{"compound": "HgMg₂S₂Te", "space_group": "P3m1, no. 156", "method": "r2SCAN", "formation energy [eV/atom]": -1.02}
{"compound": "YPdAl₃", "space_group": "Pnma, no. 62", "method": "r2SCAN", "shear modulus [GPa]": 53.8, "Young's modulus [GPa]": 137, "Poisson ratio": 0.27, "density [g/cm³]": 4.89, "hydrostatic bulk modulus [GPa]": 99.2, "universal anisotropy index": 0.23}
{"compound": "CoGaCr4S8", "space_group": "F-43m", "method": "r2SCAN", "gap slope with pressure [meV/GPa]": 6.7, "calculated gap slope with log volume [eV]": -0.64, "calculated least direct gap slope with log volume [eV]": -0.70, "log moment slope with log volume": 0.49, "hydrostatic bulk modulus [GPa]": 95.1}
{"compound": "ZrFe", "space_group": "Cmcm, no. 63", "method": "r2SCAN", "field gradient Vzz (Zr) [×10²¹ V/m²]": 2.39, "field gradient's asymmetry (Zr)": 0.18, "quadrupole coupling size (Zr) [MHz]": 10.2, "highest NQR line (Zr) [MHz]": 3.04, "field gradient Vzz (Fe) [×10²¹ V/m²]": 6.15, "field gradient's asymmetry (Fe)": 0.41}
{"compound": "MnP₂O₆", "space_group": "C2/c, no. 15", "method": "r²SCAN+U", "mean Bader basin volume (Mn) [Å³]": 9.9, "mean Bader basin volume (P) [Å³]": 2.9, "mean Bader basin volume (O) [Å³]": 16.2}
{"compound": "amorphous SiC₀.₂₇N₀.₀₈₁ (2.515 g/cc)", "method": "r²SCAN+rVV10", "remark": "a learned potential made the glass", "harmonic heat capacity (100 K) [J/(g K)]": 0.242, "harmonic heat capacity (150 K) [J/(g K)]": 0.413, "harmonic heat capacity (200 K) [J/(g K)]": 0.551, "harmonic heat capacity (250 K) [J/(g K)]": 0.656, "harmonic heat capacity (300 K) [J/(g K)]": 0.735, "harmonic heat capacity (400 K) [J/(g K)]": 0.839}
{"compound": "Pu2VCl8", "space_group": "C2/m", "method": "r²SCAN+U+rVV10", "volume [Å³/atom]": 25.1}
{"compound": "NiZn₂", "space_group": "Pnma, no. 62", "method": "r2SCAN", "volume [Å³/atom]": 12.3}
{"compound": "Cs₂ThI₂Br₄", "space_group": "I4/mmm, no. 139", "method": "r²SCAN+rVV10", "mean Bader charge (Cs) [e]": 0.86, "mean Bader charge (Th) [e]": 2.37, "mean Bader charge (I) [e]": -0.65, "mean Bader charge (Br) [e]": -0.70}
{"compound": "Zr₂Fe₃Ir", "space_group": "R-3m, no. 166", "method": "r2SCAN", "permittivity at 633 nm (ε1)": -3.1, "permittivity at 633 nm (ε2)": 28}
{"compound": "GaZr₂O₄(AsO₄)", "space_group": "I-4, no. 82", "method": "r2SCAN", "net magnetic moment [μB/atom]": 0.00}
{"compound": "CaYPt", "space_group": "Pnma, no. 62", "method": "r2SCAN", "elastic constant (C11) [GPa]": 76.0, "elastic constant (C12) [GPa]": 44.8, "elastic constant (C13) [GPa]": 45.3, "elastic constant (C22) [GPa]": 79.2, "elastic constant (C23) [GPa]": 59.2, "elastic constant (C33) [GPa]": 98.5}